monoclinic Al1 As2 Ga3 In1 Sb3 (space group Cm) (at 1.5 gigapascals) was studied in PET-MAD-S 1.6 (machine-learned potential), where its lowest Γ-point phonon frequency excluding acoustic modes (imaginary reported as negative) equals 41.61 cm^-1. Within MACE-MPA-0 (machine-learned potential), tetragonal Au1 Ni1 Pt4 (space group P4/mmm) is found to have a lowest Γ-point phonon frequency excluding acoustic modes (imaginary reported as negative) of 49.09 cm^-1. Within PBEsol, In2TaNbO8 (space group P2) (-1.5% biaxial strain in the (010) plane) is found to have a lowest Γ-point phonon frequency excluding acoustic modes (imaginary reported as negative) of 112.3 cm^-1, an average ε∞ of 5.118 and a n∞ (orientational average) of 2.262. Within PBEsol, orthorhombic As1 Pt1 S1 (space group Pmn2_1) is found to have a lowest Γ-point phonon frequency excluding acoustic modes (imaginary reported as negative) of 83.54 cm^-1, a λe-ph of 0.732 and a conduction-electron mean free path at 300 K of 3.458 nm. Within r2SCAN+rVV10, trigonal Pt2 S2 Se4 W1 (space group P3m1) is found to have a lowest Γ-point phonon frequency excluding acoustic modes (imaginary reported as negative) of 21.60 cm^-1. Within PBEsol, Ga2Al3As4Sb (space group Imm2) is found to have a lowest Γ-point phonon frequency excluding acoustic modes (imaginary reported as negative) of 49.50 cm^-1. Within PET-OMat-S (machine-learned potential), orthorhombic SrCuO2 ([010], [001] shear strain component = +3.6%) is found to have a lowest Γ-point phonon frequency excluding acoustic modes (imaginary reported as negative) of 83.56 cm^-1. tetragonal Ba1 Ca2 O1 P2 Sr1 (space group I4mm) (+0.5% strain applied along the [001] axis) was studied in HSE06, where its lowest Γ-point phonon frequency excluding acoustic modes (imaginary reported as negative) equals 82.20 cm^-1.